Simulation summary

DFT (LDA) predicts that Ti (titanium) in Fm-3m has a volume of the conventional unit cell (4 atoms) of 64.20 Å³. optB88-vdW gives CdSbSe3 in C2/m a volume of the conventional unit cell (20 atoms) of 576.9 Å³ and a volume per atom of 28.85 Å³. PET-OMAD-S (machine-learned potential) gives In5Ga2Sb7 in R3m a volume of the conventional unit cell (hexagonal axes) of 1380 Å³, a number of atoms in the cell of 42 and a volume per atom of 32.86 Å³. r²SCAN+U predicts that Sr2La2Cu3FeO10 in Pbam has a volume of the conventional unit cell of 451.8 Å³ and a number of atoms in the cell of 36. DFT (r2SCAN) predicts that NaCaBi in F-43m has a volume of the conventional unit cell of 419.2 Å³ and a number of formula units Z of 4. r²SCAN+U predicts that LaTi7O12 in P1 has a volume of the conventional unit cell of 220.2 Å³ and a number of atoms in the cell of 20. DFT (r2SCAN) gives KAg(CO3)F in Pmc21 a volume of the conventional unit cell of 203.8 Å³ and a number of atoms in the cell of 14. DFT (r2SCAN) predicts that ZrNiAs in Pnma has a volume of the conventional unit cell of 183.7 Å³ and a number of formula units Z of 4. DFT (r2SCAN) predicts that Ti6O2N3 in C2/m has a volume of the conventional unit cell (22 atoms) of 227.0 Å³ and a volume per atom of 10.32 Å³. PET-MAD-S 1.6 (machine-learned potential) predicts that HfWO4 in P4/mmm has a volume of the conventional unit cell of 61.83 Å³, a number of formula units Z of 1 and a volume per atom of 10.30 Å³. DFT (r2SCAN) gives SrNi2Si in R-3m a volume of the conventional unit cell (hexagonal axes, Z = 3) of 219.3 Å³ and a volume per atom of 18.27 Å³. DFT (PBEsol) gives MnCo3 in P6_3/mmc a volume of the conventional unit cell of 79.83 Å³ and a number of atoms in the cell of 8. DFT (PBE) gives Cd4S3Se in P3m1 a volume of the conventional unit cell of 217.7 Å³ and a number of formula units Z of 1. PBE+D3(BJ) predicts that InSb (indium monoantimonide) has a volume of the conventional unit cell of 283.0 Å³ and a number of atoms in the cell of 8. PET-OMAD-S+D3(BJ) (machine-learned potential) predicts that Sr2SO in P4/mmm has a volume of the conventional unit cell of 86.35 Å³, a number of formula units Z of 1 and a volume per atom of 21.59 Å³. DFT (PBEsol) gives LiMgAg in I4mm a volume of the conventional unit cell of 102.9 Å³ and a number of atoms in the cell of 6. DFT (r2SCAN) predicts that rock-salt CaTe in Fm-3m has a volume of the conventional unit cell of 260.8 Å³ and a number of atoms in the cell of 8. DFT (r2SCAN) gives BaMg2OsH8 in P4_2/mmc a volume of the conventional unit cell (Z = 2) of 266.4 Å³. BEEF-vdW predicts that ZrSiS (zirconium silicon sulfide) in P4/nmm has a volume of the conventional unit cell (6 atoms) of 103.3 Å³. PET-OMAD-S (machine-learned potential) predicts that Ga2PAs in P3m1 has a volume of the conventional unit cell of 256.5 Å³, a number of formula units Z of 3 and a volume per atom of 21.37 Å³. DFT (PBEsol) predicts that BeCu2SiTeSe3 in Pm has a volume of the conventional unit cell of 334.1 Å³ and a number of formula units Z of 2. DFT (PBEsol) gives CuCl (copper monochloride) in P4/nmm a volume of the conventional unit cell (4 atoms) of 76.61 Å³. DFT (r2SCAN) gives Fe2NiGa in P4/nmm a volume of the conventional unit cell (8 atoms) of 93.76 Å³. r²SCAN+D3 predicts that (H3O)NO3 in R3 has a volume of the conventional unit cell (hexagonal axes) of 216.5 Å³ and a number of formula units Z of 3. DFT (r2SCAN) predicts that AcBiO2Se in I4mm has a volume of the conventional unit cell (10 atoms) of 207.1 Å³. DFT (PBEsol) gives RuPtS4 in Cmmm a volume of the conventional unit cell (12 atoms) of 209.9 Å³. DFT (LDA) predicts that Pb2SeTe in R-3m has a volume of the conventional unit cell (hexagonal axes) of 364.2 Å³ and a number of formula units Z of 3. r²SCAN+U gives CoTiAs2O6 in C2/c a volume of the conventional unit cell of 520.0 Å³ and a number of formula units Z of 4. DFT (PBEsol) gives Pb2HfSnO6 in P4/mmm a volume of the conventional unit cell (Z = 1) of 137.5 Å³ and a volume per atom of 13.75 Å³. r²SCANh predicts that Al3TiN4 in Pmn21 has a volume of the conventional unit cell (Z = 2) of 174.9 Å³. SevenNet-0 (machine-learned potential) gives CoNiSi4 in R-3m a volume of the conventional unit cell (hexagonal axes, Z = 3) of 236.0 Å³. DFT (r2SCAN) predicts that CoBe16Sn7Ge8As32 in P-4 has a volume of the conventional unit cell (Z = 1) of 1327 Å³.